DFT results

[DFT (r2SCAN)] SrCuF6 (space group #166): interband ε_2 at 3 eV = 2.8, interband ε_2 at 5 eV = 1.8